Simulation summary

crystal; space group; method; result
Ag4BeF6; Cc; r2SCAN shifted to the HSE06 gap; "index of refraction for b-polarized light (589 nm) 1.81; refractive index approximately perpendicular to (001) at a wavelength of 589 nm 1.85; refractive index at 589 nm in a direction 5° from the a axis 1.89"
BaCrSn2Cl8; P-1; r2SCAN+U+rVV10 shifted to the HSE06 gap; "refractive index at 589 nm in a direction 25° from the a axis 1.90; refractive index for 589 nm light polarised at an angle of 34° to the b-axis 1.93; refractive index at 21° from [001] at a wavelength of 589 nm 1.95"